{"compound": "rock-salt PbTe", "system": "Pb_Te defect", "method": "r²SCAN+rVV10 with HSE06 band edges", "number of unpaired electrons in the +4 charge state": 0.00, "number of unpaired electrons in the +2 charge state": 0.00, "number of unpaired electrons in the +1 charge state": 3, "number of unpaired electrons in the 0 charge state": 2, "number of unpaired electrons in the -1 charge state": 1, "number of unpaired electrons in the -2 charge state": 0.00}
{"compound": "Mg2Ni3Ge2", "space_group": "Pmma", "method": "r2SCAN meta-GGA", "unscreened plasma frequency [eV]": 3.39, "rms electron group velocity at E_F [×10⁵ m/s]": 3.98, "product of electrical resistivity ρ and carrier mean free path λ [×10⁻¹⁶ Ω m²]": 18.0, "plasma frequency along the direction where it is lowest [eV]": 2.38, "ω_p,max [eV]": 3.96, "resistivity × MFP along the best axis [×10⁻¹⁶ Ω m²]": 14.0}
{"compound": "BeZn4SeTe4", "space_group": "Imm2", "system": "+0.5% biaxial strain in the (100) plane", "method": "PET-OMat-S+D3(BJ) (machine-learned potential)", "cell volume per atom [Å3/atom]": 25.9}
{"compound": "Pnma Ru2Si(001) on R-3 CaSnO3(10-14)", "method": "r²SCAN+rVV10", "remark": "this method failed a lab check: work of separation", "work per unit area to separate the interface into two free surfaces [J/m2]": 1.99}
{"compound": "BaO", "space_group": "P63/mmc", "method": "r2SCAN meta-GGA", "density of states effective mass for electrons [m₀]": 1.4, "effective density of states for electrons at room temperature [per cm³]": 4.2e+19, "splitting between the lowest and second-lowest conduction bands [eV]": 0.00, "m_h* [m₀]": 4.1, "m_dh* [m₀]": 9.2, "effective density of states at the valence band edge at room temperature [per cm³]": 7e+20}
{"compound": "hexagonal Sr2CaZn6 intermetallic", "space_group": "P6/mmm", "method": "r2SCAN meta-GGA", "Sr-site V_zz [×10²¹ V/m²]": -2.93, "η_Q(Sr)": 0.00, "absolute value of eQV_zz/h at the strontium nucleus [MHz]": 21.6, "highest-frequency Sr NQR line [MHz]": 3.61, "Ca-site V_zz [×10²¹ V/m²]": -0.41, "η_Q(Ca)": 0.00}
{"compound": "Mo3Ni2Pt4", "space_group": "C2/m", "method": "r2SCAN meta-GGA", "Ni-site V_zz [×10²¹ V/m²]": -0.77, "η_Q(Ni)": 0.69, "absolute value of eQV_zz/h at the nickel nucleus [MHz]": 3.00, "highest-frequency Ni NQR line [MHz]": 1.61}
{"compound": "tetragonal B2AsP", "space_group": "P-4m2", "method": "r2SCAN meta-GGA", "strongest IR peak position [1/cm]": 761, "absolute infrared intensity of the most intense band [km/mol]": 81.8, "summed IR intensity ΣI_IR [km/mol]": 126, "largest ω_LO among the polar modes [1/cm]": 766}
{"compound": "C6H3O3NI2", "space_group": "P-1", "method": "r²SCAN+rVV10", "H–O nearest-neighbor distance [Å]": 0.98, "C–H nearest-neighbor distance [Å]": 1.08, "O–N nearest-neighbor distance [Å]": 1.23, "C–O nearest-neighbor distance [Å]": 1.33, "shortest C–C distance [Å]": 1.38, "C–I nearest-neighbor distance [Å]": 2.08}
{"compound": "orthorhombic Fr2LiAsO4", "space_group": "Cmc21", "method": "HSE06 hybrid DFT", "calculated E_g (direct) [eV]": 5.24, "calculated E_g^SOC [eV]": 5.17, "calculated SOC-corrected minimum direct gap [eV]": 5.22}
{"compound": "orthorhombic calcium tin nitride (CaSnN2)", "space_group": "Pna21", "method": "r2SCAN meta-GGA", "Sn–N nearest-neighbor distance [Å]": 2.05, "Ca–N nearest-neighbor distance [Å]": 2.35}
{"compound": "NiMoO3", "space_group": "R-3", "system": "-2% biaxial strain in the (0001) plane", "method": "PET-OMat-S (machine-learned potential)", "remark": "doubtful: it relaxed to a cell whose proportions differ from the given one's by over 8%", "softest optical mode frequency at q = 0 (negative if unstable) [1/cm]": 152.9}
{"compound": "monoclinic potassium osmium vanadium oxide (K2Os3VO12)", "space_group": "Cm", "method": "r2SCAN meta-GGA", "E_f [eV/atom]": -1.56}
{"compound": "tetragonal Nb5Pd4Pt intermetallic", "space_group": "P4/mmm", "method": "r2SCAN meta-GGA", "shear modulus [GPa]": 83.7, "Young's modulus [GPa]": 222, "Poisson coefficient": 0.33, "crystal density [g/cm^3]": 11.2, "hydrostatic bulk modulus [GPa]": 213, "universal anisotropy index A^U": 2.5}
{"compound": "monoclinic CaAl2SiO6", "space_group": "Cc", "system": "F_O defect, lattice site 4a (0.37 0.22 0.08), growth environment most favourable for its incorporation", "method": "r²SCAN with HSE06 band edges", "defect formation energy of the +1 charge state for E_F at the valence band edge [eV]": -3.69, "defect formation energy of the -1 charge state for E_F at the valence band edge [eV]": 7.40}
{"compound": "Zn0.633Mg0.367SiAs2", "space_group": "I-42d", "system": "random mixed crystal", "method": "HSE06 hybrid DFT", "calculated E_g^SOC [eV]": 1.75, "calculated bowing parameter b of the energy gap [eV]": -0.08}